| crystal | symmetry | system | theory | result |
|---|---|---|---|---|
| Sc2O2ClBr | Pmm2 | sheet, 2 layers | r2SCAN+D3(BJ)-ATM | cleavage energy Ecl 0.19 J m⁻² |
| W3Te2Se4 | P-6m2 | - | HSE06+SOC | intrinsic Seebeck coefficient at 600 K with DOS scattering 70 μV K⁻¹; intrinsic Seebeck coefficient at 900 K with DOS scattering 6 μV K⁻¹ |
| PdNi2 | Fmmm | - | PBEsol | computed bandgap 0.00 eV |
| Mn2SnO4 | Imma | at 600 K | r2SCAN+U | cubic anharmonic force as a percentage of the harmonic force at classical thermal displacements 25; percent 4-phonon contribution to τ⁻¹ of heat-carrying phonons 10; percent of lattice heat conduction due to interband phonon tunneling 9 |